- Y8Al [I4/mmm]: PET-OMAD-S (machine-learned potential) cell volume 519.5 Å³, number of atoms in the cell 18
- Hf4Mn [I4/m]: HISS cell volume V (Z = 2) 201.7 Å³
- intermetallic Au2Sn3 [R-3c]: DFT-r2SCAN conventional cell volume (hexagonal axes, 30 atoms) 750.0 Å³, volume per atom 25.00 Å³
- intermetallic AuCuSn8 [C222]: PET-MAD-S 1.6 (machine-learned potential) unit cell volume (20 atoms) 496.0 Å³, volume per atom 24.80 Å³
- intermetallic CoPt2Rh12 [I4/m]: PET-OMat-S (machine-learned potential) cell volume (30 atoms) 422.2 Å³, volume per atom 14.07 Å³
- calcium fluoride (CaF2) [P4_2/mnm]: DFT-r2SCAN cell volume V (6 atoms) 95.64 Å³
- PdNiSb (palladium nickel antimonide) [F-43m]: DFT-PBEsol unit cell volume (Z = 4) 201.1 Å³
- Al4P3Sb [Amm2]: optPBE-vdW cell volume 370.2 Å³, number of atoms in the cell 16, volume per atom 23.14 Å³